First-principles data

Calculations on tetragonal ScMnRu2 (P4/mmm) with r²SCAN yield a mean Bader basin volume (Sc) of 9.2 Å³, a mean Bader basin volume (Mn) of 11.5 Å³ and a mean Bader basin volume (Ru) of 19.2 Å³.